First-principles data

## BaHgO2 [R-3m]
DFT-r2SCAN results
magnetic moment: 0.00 μB/formula unit

## Ga2Te3 [P61]
r²SCAN+rVV10 results
magnetic moment: 0.00 μB/formula unit

## pyrite-type MgO2
DFT-r2SCAN results
magnetic moment: 0.00 μB/formula unit

## WIrRh3Ni3 [P-4m2]
DFT-r2SCAN results
remark: another spin order may be lower
magnetic moment: 3.43 μB/formula unit

## EuIrGe3 [I4mm]
vdW-DF-cx results
remark: in its own antiferromagnetic order
magnetic moment: 0.00 μB/formula unit

## HfNi5 [F-43m]
DFT-r2SCAN results
magnetic moment: 1.47 μB/formula unit

## PbHf7O16 [P1]
DFT-r2SCAN results
magnetic moment: 0.00 μB/formula unit

## FeCo3B4 [Cm]
DFT-r2SCAN results
remark: another spin order may be lower
magnetic moment: 1.29 μB/formula unit

## Zn2ZrO4 [Pc]
DFT-r2SCAN results
magnetic moment: 0.00 μB/formula unit

## AcW4Mo2N9 [Cm]
DFT-r2SCAN results
magnetic moment: 0.00 μB/formula unit

## Ca2EuVO6 [R-3]
DFT-r2SCAN results
magnetic moment: 6.0 μB/formula unit

## Zr8Hg5C6 [P2/m]
DFT-r2SCAN results
magnetic moment: 0.00 μB/formula unit

## FeMn2PtNi4 [Pmmm]
DFT-PBEsol results
remark: not the ground state; doubtful: it relaxed to a cell whose proportions differ from the given one's by over 8%
magnetic moment: 10.32 μB/formula unit

## NaLiCoS2 [Cm]
B3PW91 results
magnetic moment: 0.00 μB/formula unit

## BaCu3Si4O12 [C2/m]
r²SCAN+U results
remark: the magnetic order is undecided
magnetic moment: 3.0 μB/formula unit

## Hf4Fe4Ge7 [I4/mmm]
DFT-r2SCAN results
magnetic moment: 0.00 μB/formula unit